## InAu2Ba (R-3m)
DFT (r2SCAN) results
absorption cross section per particle volume (C_abs/V) for a small sphere immersed in water, 400 to 700 nm: 30 μm²/μm³
absorption cross section per particle volume (C_abs/V) for a small sphere immersed in water, 700 to 1350 nm: 4.9 μm²/μm³

## Ga2Nb (Pnma)
DFT (r2SCAN) results
modulus of rigidity (G): 88.8 GPa
Young's modulus: 221 GPa
ν: 0.24
theoretical density: 8.01 g/cc
bulk modulus under hydrostatic loading: 142 GPa
universal anisotropy: 0.14

## ZnCu2Ti2 (I4/mmm)
DFT (r2SCAN) results
EFG V_zz (Ti): 1.25 ×10²¹ V/m²
electric field gradient asymmetry η at the titanium nucleus: 0.00
magnitude of C_Q(Ti): 7.48 MHz
highest nuclear quadrupole resonance frequency of titanium: 1.60 MHz
EFG V_zz (Cu): -2.60 ×10²¹ V/m²
electric field gradient asymmetry η at the copper nucleus: 0.00

## Al3GaPd4Ca2 (P-4m2)
DFT (r2SCAN) results
3p orbital population per Al atom (occupied states): 2.3
Al 3p-band center vs. E_F (occupied states): -2.85 eV

## RhF3 (rhodium(III) fluoride) (R-3c), point defect V_F
DD-RSH-CAM results
E(+/0) - E_VBM: 2.20 eV
E_CBM - E(+/0): 2.81 eV
E(0/-) - E_VBM: 3.66 eV
E_CBM - E(0/-): 1.36 eV

## La6As5S (C2/m)
r2SCAN+rVV10 results
EFG V_zz (S): 0.03 ×10²¹ V/m²

## Al7La (Fm-3m)
DFT (r2SCAN) results
N(E_F): 0.63 per eV per atom

## Ba2Au3ZnGe4 (P-4m2)
DFT (r2SCAN) results
elastic stiffness C11: 108 GPa
elastic stiffness C12: 46.4 GPa
elastic stiffness C13: 58.8 GPa
elastic stiffness C33: 106 GPa
elastic stiffness C44: 37.9 GPa
elastic stiffness C66: 28.9 GPa

## Pt2Rh2Mo3 (P-1)
DFT (r2SCAN) results
real relative permittivity (n² − k²) at 633 nm: -6.6
imaginary part of the dielectric constant at a wavelength of 633 nm: 40

## AuCo6La12 (Im-3)
DFT (r2SCAN) results
logarithmic volume derivative of the magnetic moment: 2.80
bulk modulus under hydrostatic loading: 38.2 GPa

## Pt3CoLa2Si4 (P-4m2)
DFT (r2SCAN) results
5d orbital population per La atom (occupied states): 2.3
La 5d-band center vs. E_F (occupied states): -2.92 eV
4f orbital population per La atom (occupied states): 0.2
La 4f-band center vs. E_F (occupied states): -2.17 eV
3d orbital population per Co atom (occupied states): 7.8
Co 3d-band center vs. E_F (occupied states): -2.08 eV

## PuBa3O6 (P21/c)
DFT (r2SCAN) results
nearest-neighbour Pu–O distance: 2.04 Å
nearest-neighbour Ba–O distance: 2.61 Å